{"formula": "gadolinium aluminate perovskite", "sg": "Pnma", "xc": "r2SCAN meta-GGA", "remark": "without LO-TO splitting", "ω_max(Γ) [cm⁻¹]": 746}
{"formula": "Ga3 Ir1 La1", "sg": "I4mm", "xc": "r2SCAN meta-GGA", "remark": "without LO-TO splitting", "ω_max(Γ) [cm⁻¹]": 226}
{"formula": "As1 B5 N3 P1", "sg": "Imm2", "xc": "HSE06 hybrid DFT", "remark": "without LO-TO splitting", "ω_max(Γ) [cm⁻¹]": 1067}
{"formula": "baddeleyite titanium dioxide", "xc": "HSE06 hybrid DFT", "remark": "without LO-TO splitting", "ω_max(Γ) [cm⁻¹]": 813, "lab value": "TiO2 (rutile, P42/mnm): highest zone-centre phonon 826 cm⁻¹ (single crystal, B2g mode)"}
{"formula": "SrOs2O6", "sg": "P-31m", "xc": "rev-vdW-DF2", "remark": "without LO-TO splitting", "ω_max(Γ) [cm⁻¹]": 649}
{"formula": "MnCr2F8", "sg": "I-42m", "xc": "r2SCAN+U", "remark": "without LO-TO splitting", "ω_max(Γ) [cm⁻¹]": 588}
{"formula": "Ag2 Cd1 S2 Se2 Si1", "sg": "Fmm2", "xc": "r2SCAN meta-GGA", "remark": "without LO-TO splitting", "ω_max(Γ) [cm⁻¹]": 468}
{"formula": "In1 O6 V2", "sg": "P1̄", "xc": "r2SCAN+U", "remark": "without LO-TO splitting", "ω_max(Γ) [cm⁻¹]": 843}
{"formula": "As1 In1 Te3", "sg": "P2₁/m", "xc": "r2SCAN+rVV10", "remark": "without LO-TO splitting", "ω_max(Γ) [cm⁻¹]": 196}
{"formula": "Ge2 Pt3 Sn1", "sg": "P6/mmm", "case": "cell parameters taken from SnCo₃Ge₂", "xc": "PET-OMat-S (machine-learned potential)", "remark": "without LO-TO splitting", "ω_max(Γ) [cm⁻¹]": 363}
{"formula": "Cr2 O8 Pb1 Rb2", "sg": "R3̄m", "xc": "r2SCAN meta-GGA", "remark": "has imaginary modes; without LO-TO splitting", "ω_max(Γ) [cm⁻¹]": 975}
{"formula": "As2 Ba1 F8", "sg": "C2/m", "xc": "r2SCAN+rVV10", "remark": "has imaginary modes; without LO-TO splitting", "ω_max(Γ) [cm⁻¹]": 678}
{"formula": "Ba4 Sr1 Te5", "sg": "R3̄m", "xc": "SevenNet-0 (machine-learned potential)", "remark": "without LO-TO splitting", "ω_max(Γ) [cm⁻¹]": 103}
{"formula": "rubidium metavanadate", "sg": "Pbcm", "xc": "r2SCAN meta-GGA", "remark": "without LO-TO splitting", "ω_max(Γ) [cm⁻¹]": 994}
{"formula": "lithium niobite (LiNbO₂)", "case": "(101̄0) biaxial strain, ε = +2%", "xc": "DFT (PBEsol)", "remark": "without LO-TO splitting", "ω_max(Γ) [cm⁻¹]": 688}
{"formula": "Ca2 Cu1 O3 Sc1 Se1", "sg": "P4/nmm", "xc": "r2SCAN meta-GGA", "remark": "has imaginary modes; without LO-TO splitting", "ω_max(Γ) [cm⁻¹]": 687}
{"formula": "Ge3 Si3 Sn2", "sg": "Pm", "xc": "GFN1-xTB (tight binding)", "remark": "without LO-TO splitting", "ω_max(Γ) [cm⁻¹]": 370}
{"formula": "Rh1 Ta3", "sg": "Pm3̄n", "xc": "PET-OMAD-S (machine-learned potential)", "remark": "without LO-TO splitting", "ω_max(Γ) [cm⁻¹]": 247}
{"formula": "Ir2 La2 Ni1", "sg": "Immm", "xc": "DFT (PBEsol)", "remark": "without LO-TO splitting", "ω_max(Γ) [cm⁻¹]": 240}
{"formula": "vanadium dioxide(M1)", "sg": "P2₁/c", "xc": "r2SCAN+U", "remark": "without LO-TO splitting", "ω_max(Γ) [cm⁻¹]": 820, "lab value": "highest zone-centre phonon 710 cm⁻¹ (low-temperature phase, infrared-active, E perpendicular to a_m, infrared spectroscopy)"}
{"formula": "cesium lead bromide", "sg": "Cmcm", "case": "(010) biaxial strain, ε = +1.2%", "xc": "r2SCAN meta-GGA", "remark": "without LO-TO splitting", "ω_max(Γ) [cm⁻¹]": 140}
{"formula": "K2CdO2", "sg": "I4/mmm", "xc": "DFT (PBEsol)", "remark": "without LO-TO splitting", "ω_max(Γ) [cm⁻¹]": 631}
{"formula": "Co4 Fe1 Ni5", "sg": "P4/mmm", "xc": "DFT (PBEsol)", "remark": "without LO-TO splitting", "ω_max(Γ) [cm⁻¹]": 256}
{"formula": "Au2 Mg1 Sc1", "sg": "P4/mmm", "xc": "HSE06 hybrid DFT", "remark": "without LO-TO splitting", "ω_max(Γ) [cm⁻¹]": 263}
{"formula": "P4 Si1 Sr3", "sg": "Pnma", "xc": "r2SCAN meta-GGA", "remark": "without LO-TO splitting", "ω_max(Γ) [cm⁻¹]": 516}
{"formula": "Ge2 S2 Sn1 Te1", "sg": "I4/mmm", "xc": "PET-MAD-S 1.6 (machine-learned potential)", "remark": "without LO-TO splitting", "ω_max(Γ) [cm⁻¹]": 208}
{"formula": "Mg2Cd3S4Se", "sg": "R3m", "xc": "MACE-MPA-0 (machine-learned potential)", "remark": "without LO-TO splitting", "ω_max(Γ) [cm⁻¹]": 348}
{"formula": "Sn1 Zn2", "sg": "Fm3̄m", "xc": "r2SCAN meta-GGA", "remark": "without LO-TO splitting", "ω_max(Γ) [cm⁻¹]": 142}
{"formula": "SrCdIn2Ge", "sg": "I4mm", "xc": "SevenNet-l3i5 (machine-learned potential)", "remark": "doubtful: it relaxed to a cell whose proportions differ from the given one's by over 8%; without LO-TO splitting", "ω_max(Γ) [cm⁻¹]": 157}
{"formula": "In6Al2O", "sg": "Fm-3m", "xc": "HSE06 hybrid DFT", "remark": "without LO-TO splitting", "ω_max(Γ) [cm⁻¹]": 180}
{"formula": "Al4 Co1 Cu2 Pt1", "sg": "P4mm", "xc": "DFT (PBEsol)", "remark": "without LO-TO splitting", "ω_max(Γ) [cm⁻¹]": 375}
{"formula": "radium fluoride", "sg": "Fm3̄m", "xc": "r2SCAN meta-GGA", "remark": "without LO-TO splitting", "ω_max(Γ) [cm⁻¹]": 228}